[r²SCAN] intermetallic Ti3Nb2Pt [Cmmm]: worst-axis ρ0λ = 11.6 ×10⁻¹⁶ Ω m²
[HSE06] LuB2C [Pbam], neutral missing lutetium atom (v_{Lu}), 32-atom supercell, elemental reference states (remark: doubtful: it includes the strain energy of another functional's geometry): ΔEf = 4.17 eV
[r2SCAN+U] manganese chromium oxide Mn3CrO8 [P6_3mc], evaluated at temperature T = 300 K: phonon thermal conductivity along the a axis = 22 W/m-K, lattice thermal conductivity κl in the b direction = 22 W/m-K, c-axis phonon thermal conductivity kph = 20 W/m-K
[r2SCAN+U] monoclinic double perovskite Lu2NiMnO6: vib. free energy (50 K) = 66 meV per atom, vib. free energy (100 K) = 64 meV per atom, vib. free energy (200 K) = 55 meV per atom, vib. free energy (298 K) = 39 meV per atom, vib. free energy (600 K) = -47 meV per atom, vib. free energy (1000 K) = -216 meV per atom
[r2SCAN+rVV10] calcium bismuth sulfide CaBi2S4 [Pnma]: energy above the convex hull = 23 meV per atom, cohesive energy per atom = 3.81 eV atom⁻¹, density = 5.54 g/cm³, formation energy with SOC = -0.915 eV atom⁻¹
[r²SCAN] GdRu2Al10 [Cmcm]: electric field gradient (EFG) Vzz at gadolinium nuclei = -2.06 ×10²¹ V/m², η of the EFG at Gd = 0.87, modulus of the gadolinium nuclear quadrupole coupling e²Qq/h = 63.1 MHz, highest Gd NQR frequency = 35.3 MHz, electric field gradient (EFG) Vzz at ruthenium nuclei = 2.05 ×10²¹ V/m², η of the EFG at Ru = 0.31
[r²SCAN] ScCuAg [I4mm]: enthalpy of formation = -0.24 eV atom⁻¹
[r²SCAN] CaPtGaSn [Cmc21], 119Sn Mössbauer spectrum: δIS (Sn, rel. to CaSnO3 or SnO2) = 1.82 mm/s, quadrupole splitting ΔEQ of Sn = -0.62 mm/s, electric field gradient (EFG) Vzz at tin nuclei = 7.33 ×10²¹ V/m², η of the EFG at Sn = 0.40
[HSE06+D3] beta-gallium(II) sulfide [P6_3/mmc], under +3.6% shear between [1-100] and [0001]: lowest q = 0 optical phonon frequency ν_opt (minus sign if imaginary) = 14.70 cm^-1
[HSE06] barium tungsten sulfide BaWS4 [I4_1/a]: calculated bandgap = 2.27 eV
[r²SCAN] WC-type molybdenum phosphide, (11-20) in-plane biaxial strain of -2%: lowest q = 0 optical phonon frequency ν_opt (minus sign if imaginary) = 417.0 cm^-1, electron-phonon coupling constant λ = 0.276, electron mean free path λ (300 K) = 10.94 nm
[r2SCAN+U] calcium vanadium oxide CaV2O5 [Cmcm]: energy above the convex hull = 67 meV per atom, density = 3.20 g/cm³